{"compound": "HgCd4Se5", "space_group": "R3m", "method": "r2SCAN+rVV10", "unit cell volume (hexagonal axes, 30 atoms) [Å³]": 855.3}
{"compound": "GeSi3", "space_group": "P-4m2, No. 115", "method": "r²SCAN", "unit cell volume [Å³]": 82.76, "number of formula units Z": 1, "volume per atom [Å³]": 20.69}
{"compound": "ZnNi2V", "space_group": "Fm-3m, No. 225", "method": "r²SCAN", "volume of the unit cell (Z = 4) [Å³]": 187.4}
{"compound": "Ru3Ge", "space_group": "P6_3/mmc, No. 194", "method": "r2SCAN+rVV10", "conventional cell volume (Z = 2) [Å³]": 109.0, "volume per atom [Å³]": 13.63}